Compound	Symmetry	Functional	Result
monoclinic PtHf2Se4TeS	Cm	vdW-DF3-opt2	unit cell volume 429.3 Å³; number of atoms in the cell 18
tetragonal Pb2BaS3	I4/mmm	DFT-HSE06	conventional cell volume (Z = 2) 345.1 Å³